Computed values

Within PBE0, orthorhombic LiC (Immm) (-0.8% (001) biaxial strain) is found to have a calculated band-gap energy of 5.2 eV.
orthorhombic FeMn3Sb4 (Cmce) (transition: Curie) was studied in PBE force theorem, mean field, where its TC (MFA, magnetic force theorem) equals 559 K.